Calculated properties

We ran PET-OMAD-S (machine-learned potential) on GaInBP₃ (space group P3m1, trigonal) and found that its lowest zone-center optical phonon frequency (negative if imaginary) is 48.67 cm-1, its mean coefficient of linear thermal expansion at T = 300 K is 5.486 ppm/°C, its basal-plane linear expansion coefficient α⊥ at 300 K is 7.000 ppm/°C, its c-axis coefficient of thermal expansion (CTE) at 300 K is 2.459 ppm/°C, its average Grüneisen parameter at 300 K is 0.736 and its Cp at 300 K is 125.88 J/(mol K).
We ran DFT-PBEsol on NaSn (space group P4/mmm, tetragonal) and found that its lowest zone-center optical phonon frequency (negative if imaginary) is 113.4 cm-1, its mean coefficient of linear thermal expansion at T = 300 K is 30.13 ppm/°C, its basal-plane linear expansion coefficient α⊥ at 300 K is 30.81 ppm/°C, its c-axis coefficient of thermal expansion (CTE) at 300 K is 28.76 ppm/°C, its average Grüneisen parameter at 300 K is 1.829 and its Cp at 300 K is 51.60 J/(mol K).
When Pt₅AlP (space group P4/mmm, tetragonal) is calculated with PET-OMAD-S (machine-learned potential), the lowest zone-center optical phonon frequency (negative if imaginary) is 66.66 cm-1, the mean coefficient of linear thermal expansion at T = 300 K is 10.40 ppm/°C, the average Grüneisen parameter at 300 K is 2.726, the Cp at 300 K is 168.28 J/(mol K) and the absolute entropy at 298.15 K is 249.90 J/(mol K).
We ran DFT-PBEsol on TiAg₂In (space group Fm3̄m, cubic) and found that its lowest zone-center optical phonon frequency (negative if imaginary) is 112.2 cm-1, its mean coefficient of linear thermal expansion at T = 300 K is 14.28 ppm/°C, its average Grüneisen parameter at 300 K is 2.205, its Cp at 300 K is 100.76 J/(mol K) and its absolute entropy at 298.15 K is 166.20 J/(mol K).